{"formula": "monoclinic Cs2TlTeSe", "sg": "P21/m, No. 11", "xc": "r2SCAN+rVV10", "unscreened plasma energy of free electrons [eV]": 2.41, "least unscreened plasma energy over polarisations [eV]": 0.12, "lowest plasmon [eV]": 1.66, "interband onset [eV]": 1.85, "width of clear window above plasmon [eV]": 0.19, "sunlight absorbed by an opaque piece [%]": 72}
{"formula": "tetragonal Zn2GaPN4", "sg": "I-4, No. 82", "case": "Li replacing Zn, Wyckoff site 2c, atomic coordinates 0, 0.5, 0.25", "xc": "DD-RSH-CAM", "remark": "further charges may be stable", "transition level above valence band (0/-1) [eV]": 0.90, "transition level below conduction band (0/-1) [eV]": 3.56}
{"formula": "cubic ZrPtPdIn", "sg": "F-43m, No. 216", "case": "neutral Zr-on-Pt antisite defect, 32-atom host supercell", "xc": "r2SCAN", "density of states within about 0.4 eV of the Fermi level [states/eV per atom]": 0.588}
{"formula": "orthorhombic BeGeN2", "sg": "Pna21, No. 33", "case": "N vacancy defect, position 4a, x/a = 0.07, y/b = 0.12, z/c = 0.37", "xc": "r2SCAN with HSE06 band edges", "remark": "further charges may be stable", "emission width at 300 K (hole capture at charge 0) [eV]": 0.55}
{"formula": "hexagonal LiBaP", "sg": "P63/mmc, No. 194", "xc": "TPSS", "formation energy [eV/atom]": -1.04}
{"formula": "Zr2W3N6", "sg": "P63/mcm", "xc": "r2SCAN+rVV10", "net magnetic moment [μB/atom]": 0.00}
{"formula": "tetragonal Rh5Ir4", "sg": "I4/mmm, No. 139", "xc": "r2SCAN", "unscreened plasma energy of free electrons [eV]": 7.98, "least unscreened plasma energy over polarisations [eV]": 7.90, "plasmonic quality −ε1/ε2 at 633 nm": 0.85, "sunlight absorbed by an opaque piece [%]": 18, "daylight through a 10 nm film [%]": 9, "width of hyperbolic range [eV]": 0.00}
{"formula": "trigonal BiPdSbO6", "sg": "P312, No. 149", "xc": "HSE06 with spin–orbit coupling", "undoped Seebeck coefficient with scattering by density of states (900 K) [μV/K]": -642}
{"formula": "trigonal Cd3HgMn2Te6", "sg": "P3m1, No. 156", "case": "lattice parameters set to Cd3HgZn2Te6 values", "xc": "r2SCAN", "remark": "without LO-TO splitting", "highest zone-center phonon frequency [cm-1]": 206}
{"formula": "antiperovskite Ca3SnO", "sg": "Pm-3m, No. 221", "xc": "LDA", "remark": "doubtful", "calculated band gap [eV]": 0.00}
{"formula": "rhombohedral TlSmTe2", "sg": "R-3m, No. 166", "xc": "HSE06", "electronic permittivity": 8.78, "refractive index": 2.96, "birefringence": 0.056, "reflectance below the gap": 0.245, "electronic polarisability [Å³ per formula unit]": 24.2}
{"formula": "LiI", "case": "neutral I vacancy, rock-salt, charge 0, unpaired electrons: 1", "xc": "RPA+ on HSE06's orbitals", "remark": "this method missed its lab check", "formation energy (against half a free I2 molecule) [eV]": 4.21}
{"formula": "triclinic AgCoF6", "sg": "P-1, No. 2", "case": "absolute temperature 300 K", "xc": "r2SCAN+U+rVV10", "median speed (heat carriers along the worst direction) [km/s]": 1.9, "median lifetime (heat carriers along the worst direction) [ps]": 6.3}
{"formula": "trigonal CuPd6AuSn4 (10-10) surface", "sg": "P-3m1, No. 164", "case": "thickness t = 11.7 Å", "xc": "rev-vdW-DF2", "remark": "doubtful: it includes the strain energy of another functional's geometry", "surface energy [J/m2]": 0.96}
{"formula": "monoclinic CmSCl", "sg": "P21/c, No. 14", "xc": "r2SCAN+rVV10", "electron density of states mass [m_e]": 5.9, "effective density of conduction states at 300 K [per cm³]": 3.6e+20, "distance to the next conduction band of its spin [eV]": 0.00, "hole mass [m_e]": 1.1, "hole density of states mass [m_e]": 3.1, "effective density of valence states at 300 K [per cm³]": 1.4e+20}
{"formula": "Ba4RhGa3", "sg": "Pmm2", "xc": "r2SCAN", "mean interband ε2 from 800 to 2500 nm": 23}